Calculated properties

compound, space group, method, remark, result
rhombohedral ZrGeO4 (zirconium germanate), R-3m, rigid-ion Morse (force field), -, unit-cell volume (hexagonal axes) 957.8 Å³; number of formula units Z 6; volume per atom 26.61 Å³
hexagonal SiGe, P63/mmc, GFN1-xTB (tight binding), -, unit-cell volume (4 atoms) 74.31 Å³
rhombohedral NiMn, R-3m, DFT-PBEsol, doubtful, "unit-cell volume (hexagonal axes, 6 atoms) 61.75 Å³; volume per atom 10.29 Å³"
trigonal Cd2Pb2STe3, P3m1, vdW-DF3-opt1, -, unit-cell volume 294.2 Å³; number of formula units Z 1
triclinic BaAu2NbS4, P-1, DFT-r2SCAN, -, unit-cell volume 1586 Å³; number of formula units Z 8; volume per atom 24.78 Å³
monoclinic CdHgVO4, Cm, DFT-r2SCAN, -, unit-cell volume 190.4 Å³; number of formula units Z 2
orthorhombic Ba3SSe2, Immm, PBEsol+D3, -, unit-cell volume (Z = 2) 402.2 Å³
rhombohedral Cd2FePuO6, R-3, r2SCAN+U, -, "unit-cell volume (hexagonal axes, 30 atoms) 383.4 Å³; volume per atom 12.78 Å³"
Y4Te2Se, R-3m, PET-MAD-S 1.6 (machine-learned potential), -, unit-cell volume (hexagonal axes) 614.1 Å³; number of atoms in the cell 21
monoclinic Cu4SnSiO8, P2/m, DFT-PBEsol, -, unit-cell volume 141.8 Å³; number of atoms in the cell 14; volume per atom 10.13 Å³
Cs2BaEuI6, R3, DFT-PBE, -, unit-cell volume (hexagonal axes) 1756 Å³; number of atoms in the cell 30; volume per atom 58.53 Å³
tetragonal Sr2HfTiO6, P4mm, MACE-MPA-0+D3(BJ) (machine-learned potential), -, unit-cell volume 131.0 Å³; number of formula units Z 1; volume per atom 13.10 Å³